Simulation summary

Task: estimate the r2SCAN+rVV10 result for InGaSb₂(100) [zincblende (110)] on HgCdTe₂(001) [zincblende (100)].
Answer: ideal work of separation (W_sep) 0.37 J m⁻², minimum distance across the interface d_min 2.68 Å and interface dipole potential -0.01 eV

Q: What does r2SCAN give for the Y_Hf-Sc_Hf associate in monoclinic HfO₂?
A: The metastable (0/-) acceptor level above the valence band is 0.42 eV and the metastable (-/2-) double acceptor level above the valence band is 0.25 eV.

Q: What does r2SCAN give for V₃MoFe₂ (P4/mmm)?
A: The bare conduction-electron plasma energy E_p is 5.18 eV, the lowest-energy plasmon is 13.18 eV, the absorptance averaged over the solar spectrum in the opaque limit is 39 %, the T_lum (film thickness 10 nm) is 15 %, the bandwidth of hyperbolic dispersion is 0.00 eV and the avg. Im ε_inter for λ from 800 to 2500 nm is 37.

Q: What does LDA give for V₃Mo (P4/mmm)?
A: The cell volume per atom is 13.1 A^3/atom.

Task: estimate the r2SCAN+U result for CrSnGeO₆ (P4₂nm).
Answer: chromium site moment 1.78 Bohr magnetons

Q: What does r2SCAN+rVV10 give for K2ErBiSe4 (P2/m)?
A: The electron DOS effective mass is 0.52 m₀, the effective density of states for electrons at T = 300 K is 9.4e+18 cm^-3, the energy of the next conduction band above the lowest one is 0.56 eV, the hole effective mass is 1.1 m₀, the hole density-of-states effective mass is 2.1 m₀ and the 300 K effective density of valence-band states N_V is 7.4e+19 cm^-3.

Task: estimate the r2SCAN with HSE06 band edges result for Cr_Zn in orthorhombic ZnGeN₂.
Answer: E_ZPL (electron capture, initial charge +2) 1.98 eV, reorganisation energy λ for electron capture by a centre of charge +2 0.62 eV, mean phonon energy ħω for electron capture at q = +2 78 meV, lower limit of the Huang-Rhys parameter for electron capture at q = +2 7.9, classical barrier height E_b for radiationless electron capture at defect charge +2 0.75 eV and photoluminescence peak energy for radiative recombination of a conduction-band electron with the defect in charge state +2 1.36 eV

Task: estimate the r2SCAN+rVV10 result for the (001) surface of Ag2HgSnTe4 (I-42m).
Answer: surface energy per unit area 0.31 J m⁻²

Q: What does PBEsol give for ZrSiC₂ (P6₃mc)?
A: The hole effective mass (harmonic mean over directions) is 0.202 m₀.

Task: estimate the r2SCAN+rVV10 result for C₆H₉Cl₃N₂O₅Sn (P1̄).
Answer: EFG V_zz (Sn) -2.09 ×10²¹ V/m² and η of the EFG at Sn 0.34

Task: estimate the r2SCAN result for HfMoSn₄ (I4/mcm).
Answer: EFG V_zz (Hf) -37.2 ×10²¹ V/m², η of the EFG at Hf 0.00, unsigned quadrupole coupling constant (QCC) of Hf 3031 MHz, position of the highest-frequency peak in the hafnium NQR spectrum 649 MHz, EFG V_zz (Mo) -2.77 ×10²¹ V/m² and η of the EFG at Mo 0.00

Task: estimate the r2SCAN result for HfNb₂O₅ (P1̄).
Answer: heat of formation -2.96 eV atom⁻¹

Q: What does HSE06 give for the V_Si-P_Si associate in 4H-SiC (remark: P_Si–v_Si(+1) can rearrange into a lower defect; P_Si–v_Si can rearrange into a lower defect; shallow levels aren't counted)?
A: The upper limit of the stable charge-state range is 1 e.

Task: estimate the r2SCAN result for YMg₂Pt (Cmcm).
Answer: bandwidth of hyperbolic dispersion 0.00 eV and avg. Im ε_inter for λ from 800 to 2500 nm 38

Q: What does HSE06 give for Cd3BeS4 (Pmn21)?
A: The calculated smallest direct band-gap energy E_g,dir is 2.75 eV, the mass per unit volume is 4.46 g/cm3 and the formation energy with respect to competing phases is 29 meV/atom.

Q: What does r2SCAN give for a-Zn₀.₅₈In₀.₄₂O₁.₂₁ (remark: a learned potential made the glass)?
A: The total dielectric constant (electronic + ionic) is 14.362.

Q: What does r2SCAN + SOC give for Ag₂CuPO₄ (P1) (remark: The undoped crystal's own electrons and holes change the coefficient by 10 μV/K or more up to 10¹⁹ per cm³ at 600 K and up to 10²⁰ at 900 K, and the second set's often at heavier doping and lower temperature too. Those values, of which some even have their sign reversed, hang on the gap, and on giving electrons and holes the same relaxation time. r2SCAN usually makes a gap too narrow. HSE06 gives these bands a gap of 1.60 eV)?
A: The conductivity-to-relaxation-time ratio (undoped, most conductive direction, 600 K) is 0.027 ×10¹⁸ per Ω m s, the conductivity-to-relaxation-time ratio (undoped, most conductive direction, 900 K) is 0.40 ×10¹⁸ per Ω m s, the electrical conductivity divided by relaxation time (undoped, second-best conducting axis, 600 K) is 0.013 ×10¹⁸ per Ω m s, the electrical conductivity divided by relaxation time (undoped, second-best conducting axis, 900 K) is 0.20 ×10¹⁸ per Ω m s, the σ/τ (no doping, third principal direction, T = 600 K) is 0.0078 ×10¹⁸ per Ω m s and the σ/τ (no doping, third principal direction, T = 900 K) is 0.12 ×10¹⁸ per Ω m s.

Task: estimate the r2SCAN+rVV10 result for ordered Mg₀.₅Hg₀.₅Se (P3m1).
Answer: nearest-neighbour Mg–Se distance 2.58 Å and nearest-neighbour Hg–Se distance 2.65 Å

Q: What does r2SCAN+rVV10 give for ordered Rb₀.₅K₁.₅CuP (Pm)?
A: The unsigned quadrupole coupling constant (QCC) of Cu is 54.5 MHz and the position of the highest-frequency peak in the copper NQR spectrum is 27.3 MHz.

Task: estimate the r2SCAN+U result for a random alloy of Ca(CrₓAl₁₋ₓ)₂O₄ (x = 0.75) (Pnma).
Answer: cell volume per atom 10.0 A^3/atom

Task: estimate the r2SCAN result for Nb₄Mo₃Fe (Pmmm).
Answer: cell volume per atom 16.2 A^3/atom

Task: estimate the r2SCAN+rVV10 result for K₃Na₃CuBr₈ (C2/m).
Answer: magnetic moment per atom 0.00 μB per atom

Task: estimate the r2SCAN+rVV10 shifted to the HSE06 gap result for Tl₃TaSe₃S (R3m).
Answer: calculated blueshift of the absorption onset from the bandgap 0.15 eV, direct absorption onset at α = 10 μm⁻¹ 3.06 eV, direct absorption coefficient at 589 nm 0.00 per μm and ideal solar cell efficiency η (thickness L = 0.5 μm, direct absorption) 6.4 %

Q: What does r2SCAN + SOC give for Co₂NiZnN (P4/mmm)?
A: The Ni orbital moment for magnetization along the c axis is 0.014 Bohr magnetons, the N orbital moment for magnetization along the c axis is 0.004 Bohr magnetons, the Co orbital magnetic moment (spin quantization axis along a) is 0.046 Bohr magnetons and the N orbital magnetic moment (spin quantization axis along a) is 0.003 Bohr magnetons.

Q: What does r2SCAN+rVV10 give for a dilute Ni solute in Y₅In₂Bi₂ (Cmce) (remark: it replaces In)?
A: The solution enthalpy at the solid solubility limit is 0.37 eV and the solute-induced volume change is -13.1 Å³ per solute atom.

Q: What does r2SCAN give for SrPt₂CuGa (I4̄m2)?
A: The ε_2 at 3 eV excluding the intraband (Drude) term is 12 and the ε_2 at 5 eV excluding the intraband (Drude) term is 4.9.

Q: What does r2SCAN give for Au₂GeP₂ (C2/m)?
A: The ε_2 at 3 eV excluding the intraband (Drude) term is 15 and the ε_2 at 5 eV excluding the intraband (Drude) term is 11.

Q: What does r2SCAN+rVV10 give for SrPbO2 (P21/m)?
A: The ΔE_hull is 28 meV/atom, the energy of cohesion is 4.82 eV atom⁻¹, the mass per unit volume is 7.05 g/cm3 and the heat of formation with spin-orbit effects included is -2.081 eV atom⁻¹.

Q: What does r2SCAN with HSE06 band edges give for Mg on Sc's site in SrCuScSe2S (Cmcm) (in the growth that favours it most)?
A: The formation energy (E_F = E_g/2) is 0.13 eV.

Q: What does HSE06 + SOC give for ZrRhP (Pnma)?
A: The relaxation-time-normalized electrical conductivity of the undoped crystal parallel to the a axis at 300 K is 16 ×10¹⁸ per Ω m s, the relaxation-time-normalized electrical conductivity of the undoped crystal parallel to the a axis at 600 K is 20 ×10¹⁸ per Ω m s, the relaxation-time-normalized electrical conductivity of the undoped crystal parallel to the a axis at 900 K is 27 ×10¹⁸ per Ω m s, the intrinsic σ/τ along b at 300 K is 15 ×10¹⁸ per Ω m s, the intrinsic σ/τ along b at 600 K is 21 ×10¹⁸ per Ω m s and the intrinsic σ/τ along b at 900 K is 31 ×10¹⁸ per Ω m s.

Task: estimate the r2SCAN result for Pd₃Bi₂Sb (Cmcm).
Answer: EFG V_zz (Bi) 9.48 ×10²¹ V/m², η of the EFG at Bi 0.40, unsigned quadrupole coupling constant (QCC) of Bi 96.7 MHz, position of the highest-frequency peak in the bismuth NQR spectrum 15.9 MHz, EFG V_zz (Sb) -3.23 ×10²¹ V/m² and η of the EFG at Sb 0.23

Task: estimate the r2SCAN+U result for NiCoP2O7 (C2).
Answer: EFG V_zz (Ni) 3.07 ×10²¹ V/m², η of the EFG at Ni 0.19, unsigned quadrupole coupling constant (QCC) of Ni 12.0 MHz, position of the highest-frequency peak in the nickel NQR spectrum 6.06 MHz, EFG V_zz (Co) 8.96 ×10²¹ V/m² and η of the EFG at Co 0.13